First-principles data

Crystal; Symmetry; Theory; Bulk modulus [GPa]
InZn5; C2/m; r²SCAN; 52
Sn2GaGe; I-42d; r²SCAN; 48